First-principles data

When C12H14CdCl2N2 (P21/c) is calculated with r²SCAN+rVV10, the elastic tensor component C46 is 4.1 GPa.

When Zr2Fe2Ni5 (C2/m) is calculated with r²SCAN, the elastic tensor component C46 is 8.1 GPa.